{"compound": "Bi2 Ta1 Ti1", "space_group": "C2/m", "method": "PET-MAD, harmonic, on a structure that the potential relaxed and DFT didn't", "minimum optical mode frequency at Γ from a machine-learning force field (MLFF, imaginary modes negative) [1/cm]": 5, "highest Γ-point phonon frequency without LO-TO splitting (machine-learning potential) [1/cm]": 224, "lowest cell-doubling zone-boundary phonon frequency (MLIP, imaginary modes shown as negative) [1/cm]": 3, "frequency of the most unstable phonon mode with a machine-learned interatomic potential (negative, or 0 if all modes are stable) [1/cm]": 0, "highest phonon frequency from a machine-learned interatomic potential [1/cm]": 227, "mean phonon frequency ⟨ω⟩ (MLIP) [1/cm]": 115}